NpNiLa2S5 (Cmc2_1) by r2SCAN => enthalpy of formation -2.01 eV per atom
LiNiVO4 (P4322) by r2SCAN+U => enthalpy of formation -2.13 eV per atom
La2AsSe (Pmmn) by OFR2 (remark: doubtful: it includes the strain energy of another functional's geometry) => enthalpy of formation -2.00 eV per atom
Sr2Pt7GaP3 (I-4m2) by r2SCAN => enthalpy of formation -0.89 eV per atom
CuAgCl6 (P312) by PBEsol => enthalpy of formation -0.25 eV per atom
Sn3TiGa8Mg4N16 (I-4m2) by r2SCANh => enthalpy of formation -0.66 eV per atom
BaCaGa2Al2 (P-3m1) by r2SCAN => enthalpy of formation -0.44 eV per atom
YB2C2 (I4/mcm) by r2SCAN => enthalpy of formation -0.52 eV per atom
C14H40Si6 (P-1) by r2SCAN+rVV10 => enthalpy of formation -0.21 eV per atom
Ti4TeSSe6 (Pm) by rev-vdW-DF2 => enthalpy of formation -1.13 eV per atom
lithium antimonate (LiSbO3) (R3c) by r2SCAN+rVV10 => enthalpy of formation -1.89 eV per atom
Ga4YCa (P6/mmm) by r2SCAN => enthalpy of formation -0.68 eV per atom
Fe5W3 (P4/mmm) by MACE-MPA-0 (machine-learned potential) => enthalpy of formation 0.12 eV per atom
AuK4Cl3 (Pm-3m) by AM05 => enthalpy of formation -1.44 eV per atom
WScN3 (P2_1/m) by r2SCAN => enthalpy of formation -1.15 eV per atom
tetragonal rutile tin dioxide by MACE-MPA-0 (a learned potential that was trained on PBE), at its own relaxed structure and not DFT's => enthalpy of formation -1.59 eV per atom [measured: formation enthalpy = -580.7 kJ/mol (tetragonal, 298 K)]
YHAt2 (P6_3/mmc) by r2SCAN+D3(BJ) => enthalpy of formation -1.40 eV per atom
antifluorite IrK2Cl6 by r2SCAN+rVV10 => enthalpy of formation -1.48 eV per atom [measured: formation enthalpy = -1197 kJ/mol (single crystal, 298 K)]
MoCu (Pmma) by vdW-DF3-opt1 => enthalpy of formation 0.22 eV per atom
InTlSc2Se4 (P2/m) by SG4 => enthalpy of formation -1.18 eV per atom
Nb3TeI7 (P6_3mc) by r2SCAN+rVV10 => enthalpy of formation -0.68 eV per atom
Rh6Ca2B (Fm-3m) by BEEF-vdW (remark: doubtful: it includes the strain energy of another functional's geometry) => enthalpy of formation -0.35 eV per atom
CaPb4S5 (Immm) by r2SCAN+rVV10 => enthalpy of formation -1.02 eV per atom
lithium monoboride (LiB) (P6_3/mmc) by r2SCAN => enthalpy of formation -0.21 eV per atom
RuCa4 (Ibam) by r2SCAN+rVV10 => enthalpy of formation 0.10 eV per atom
Al15Er4Gd (R-3m) by r2SCAN => enthalpy of formation -0.46 eV per atom
Ca2SrNP (P4/mmm) by PBEsol+D3(BJ) => enthalpy of formation -1.11 eV per atom
Ni4ZnO8 (R-3m) by r2SCAN+U => enthalpy of formation -0.95 eV per atom
Hg4MgS5 (I-4m2) by r2SCAN+rVV10 => enthalpy of formation -0.48 eV per atom
GaIn2P2As (I4mm) by revTPSS => enthalpy of formation 0.01 eV per atom
pyrite-type MnSe2 (Pa-3) by r2SCAN => enthalpy of formation -0.63 eV per atom [measured: formation enthalpy = -40 kcal/mol, or -0.578 eV/atom]
SrAg2C2O6 (P-3) by r2SCAN+rVV10 => enthalpy of formation -1.52 eV per atom